We ran DFT-PBEsol on Cr₃Hf₂Ta₃C₈ in P2/m (uniaxially strained by +3% along [001]) and found that its longest Ta bond length in the first coordination shell is 2.226 Å and its ⟨ε_⊥⟩ is -0.715 %.

When BaTa₂S₆ in C2/m (biaxially strained by +1% in the (100) plane) is calculated with hybrid DFT (HSE06), the longest Ta bond length in the first coordination shell is 2.679 Å and the relative change in the (100) interplanar spacing is -0.697 %.